{"compound": "C₅H₇Cl₂N₅", "space_group": "Pnma", "method": "r2SCAN+rVV10", "calculated minimum direct band gap [eV]": 3.00}
{"compound": "Ti₂FePdPt₂Al₂", "space_group": "P4̄m2", "method": "r²SCAN", "Bader volume averaged over Ti sites [Å^3]": 9.3, "Bader volume averaged over Fe sites [Å^3]": 15.0, "Bader volume averaged over Pd sites [Å^3]": 19.0, "Bader volume averaged over Pt sites [Å^3]": 25.0, "Bader volume averaged over Al sites [Å^3]": 6.7}
{"compound": "MgAl₂VO₆", "space_group": "P1", "method": "r2SCAN+U", "per-axis rms displacement of Mg atoms from equilibrium at 298 K [Å]": 0.067, "per-axis rms displacement of Al atoms from equilibrium at 298 K [Å]": 0.060, "per-axis rms displacement of V atoms from equilibrium at 298 K [Å]": 0.055, "per-axis rms displacement of O atoms from equilibrium at 298 K [Å]": 0.064}
{"compound": "PdGeSeS₂", "space_group": "C2/m", "system": "electrons in the conduction band", "method": "HSE06 with spin–orbit coupling", "Seebeck coefficient (1e+18 cm⁻³ doping, 300 K) [uV/K]": -477, "Seebeck coefficient (1e+19 cm⁻³ doping, 300 K) [uV/K]": -282, "Seebeck coefficient (1e+20 cm⁻³ doping, 300 K) [uV/K]": -117, "Seebeck coefficient (1e+21 cm⁻³ doping, 300 K) [uV/K]": -50}